Simulation summary

[DFT (LDA)] tetragonal Ni₄AgCuSnSb in I4̄m2: cell volume V = 425.1 Å³, number of formula units Z = 4, volume per atom = 13.29 Å³